First-principles data

1. Ag2SbGaTe4 (#39): rMS-RPBEl (remark: doubtful: it includes the strain energy of another functional's geometry) energy per atom referenced to the Fmm2 atomic arrangement 22.57 meV per atom